Simulation summary

Formula & Space group & Theory & Remark & Result \\
\hline
CuPt-ordered In2AsSb & - & DFT-PBE & doubtful & DOS within ~0.2 eV of EF 0.025 states/eV per atom \\
ZrIrSn & F-43m, no. 216 & DFT-r2SCAN & - & formation energy ΔEcp relative to the most competing phases 14 meV per atom \\